Computed values

- zincite (ZnO), Sn_{Zn}–Si_{Zn} center: DFT (r2SCAN) (remark: Si_Zn–Sn_Zn(+4) may not be converged) lowest obtained energy ΔE_min at 4.56 Å defect spacing and charge +4, measured from the closest-pair configuration -0.30 eV